Simulation summary

C₈H₇KO₂S (space group No. 14) by r2SCAN+rVV10 -> K0 15 GPa
PtS(110) (P4₂/mmc)/Cu₂CdGeS₄(110) (Pmn2₁) by r2SCAN+rVV10 -> work of separation 0.788 J/m2, minimum interfacial distance 2.28 Å, interfacial dipole shift 1.04 eV
NiSr₂Ge (space group No. 160) by r2SCAN+rVV10 -> dNN(Ni–Ge) 2.42 Å, dNN(Sr–Ge) 3.17 Å, dNN(Sr–Ni) 3.17 Å
Ga₄CdSb₄S (space group No. 160) by MACE-MPA-0+D3(BJ) (machine-learned potential) -> ΔEf -0.21 eV per atom
(011̄2) ilmenite-type MnGeO₃ surface, O termination above O and Mn by r2SCAN+U -> lowest empty surface level below the bottom of the conduction band 0.16 eV, isotropic surface stress f (tensile positive) 1.1 N/m
SnSc₅S₄ (space group No. 87) by r2SCAN -> density of states within about 0.2 eV of the Fermi energy 0.452 states/eV per atom
Zr3S2Se4 (space group P-3m1), +2% biaxial strain in the (0001) plane by PET-MAD-S 1.6+D3(BJ) (machine-learned potential) -> strain energy Es 8.502 meV/atom, average of the two in-plane principal stresses (tension taken as positive) 2.736 GPa
YIrP (space group P-6m2) by vdW-DF2 -> K0 115 GPa
WCuAgTe₄ (space group No. 23) by r2SCAN -> K0 17 GPa
ScBi₃O₆ (space group No. 148), free holes by r2SCAN+SOC -> thermopower S with 1e+18 carriers/cm³ at 600 K 721 uV/K, thermopower S with 1e+19 carriers/cm³ at 600 K 522 uV/K, thermopower S with 1e+20 carriers/cm³ at 600 K 325 uV/K, thermopower S with 1e+21 carriers/cm³ at 600 K 132 uV/K
Ti2Au6Zn (space group C2/m) by r2SCAN -> imaginary dielectric function ε2 (interband only) at 0.5 eV 52, imaginary dielectric function ε2 (interband only) at 0.75 eV 38, imaginary dielectric function ε2 (interband only) at 1 eV 31, imaginary dielectric function ε2 (interband only) at 1.25 eV 25, imaginary dielectric function ε2 (interband only) at 1.5 eV 26, imaginary dielectric function ε2 (interband only) at 2 eV 21
Ni₈BaP₄ (space group No. 87) by r2SCAN -> imaginary dielectric function ε2 (interband only) at 0.5 eV 67, imaginary dielectric function ε2 (interband only) at 0.75 eV 44, imaginary dielectric function ε2 (interband only) at 1 eV 39, imaginary dielectric function ε2 (interband only) at 1.25 eV 33, imaginary dielectric function ε2 (interband only) at 1.5 eV 23, imaginary dielectric function ε2 (interband only) at 2 eV 13
Mg₃BN₃ (space group No. 123), shear strain of +2.4% between the [110] and [001] directions by HSE06 -> calculated bandgap energy 1.29 eV
CsH₂I (space group No. 59) by HSE06+D3 -> calculated min. direct gap 5.527 eV
(102̄) Tutton salt Rb₂Mn(SO₄)₂·6H₂O surface, H termination above H and H by r2SCAN+U -> surface energy 0.23 J/m2
RuCoLaSrO₆ (space group No. 7) by r2SCAN+U -> paramagnetic Curie temperature θp -19 K
Sn₃AlZn₄Sr₂ (space group No. 115) by r2SCAN -> dNN(Zn–Sn) 2.64 Å, dNN(Zn–Al) 2.72 Å, dNN(Sr–Sn) 3.44 Å
CrCoGe (space group P63/mmc) by r2SCAN -> second-order elastic constant C11 319 GPa, second-order elastic constant C12 141 GPa, second-order elastic constant C13 90.3 GPa, second-order elastic constant C33 233 GPa, second-order elastic constant C44 39.0 GPa
FeRh3Ir12 (space group P4/mmm) by r2SCAN -> Fe 3d partial density of states at the Fermi level per eV per Fe atom 0.53, Rh 4d partial density of states at the Fermi level per eV per Rh atom 0.88, Ir 5d partial density of states at the Fermi level per eV per Ir atom 0.87
BeCaGe₂As₄ (space group No. 82) by r2SCAN, on the structure from B3LYP -> ion-clamped dielectric constant from the r2SCAN meta-GGA 12.55
Si₃N₄(101̄0) (P31c)/MgGeN₂(010) (Pna2₁) by r2SCAN+rVV10 -> work of separation 2.59 J/m2, minimum interfacial distance 1.78 Å, interfacial dipole shift 2.66 eV
NiIr₃ (space group No. 123) by MS-B86bl -> calculated bandgap energy 0.00 eV
MnMgO₃ ilmenite by r2SCAN+U -> V/N 9.7 Å^3/atom
Fe₁₀O₁₁ (space group No. 2) by r2SCAN+U -> phonon cut-off frequency ν_max 574 1/cm, highest LO phonon frequency at Γ 572 1/cm, first moment of the normalized phonon density of states 300 1/cm, Debye temperature θD from the average phonon frequency 576 K, maximum phonon gap 0 1/cm, energy of zero-point lattice vibrations 55.8 meV/atom